Computed values

Bi2Te2Se in Immm, #71 by r2SCAN => cell volume (10 atoms) 347.0 Å³
CuZn2O3 in P63mc by PBE => cell volume (12 atoms) 146.4 Å³
rock salt ZnO in Fm-3m, #225 by PET-OMAD-S (machine-learned potential) => cell volume 77.71 Å³, number of atoms in the cell 8, volume per atom 9.714 Å³
LaSnBi in Cmcm by r2SCAN => cell volume 379.6 Å³, number of atoms in the cell 12
Li2FeCoO4 in C2/m, #12 by PET-OMat-S (machine-learned potential) => cell volume 140.7 Å³, number of formula units Z 2
MgYGaO4 in Imma by r2SCAN => cell volume (Z = 4) 337.0 Å³
KMoF4 in Cmcm, #63 by r2SCAN+U => cell volume (Z = 4) 409.0 Å³
TaP in P-62m, #189 by PET-OMat-S (machine-learned potential) => cell volume (Z = 3) 107.8 Å³
TaAu6Al in P4/mmm, #123 by r2SCAN => cell volume (8 atoms) 139.1 Å³
FeSc3O6 in R32, #155 by r2SCAN+U => cell volume (hexagonal axes) 678.6 Å³, number of formula units Z 6, volume per atom 11.31 Å³
NiMnO3 in R3c, #161 by HSE06 => cell volume (hexagonal axes) 277.8 Å³, number of formula units Z 6
FrLiSO3·2H2O in Cm, #8 by r2SCAN => cell volume (Z = 2) 313.0 Å³, volume per atom 13.04 Å³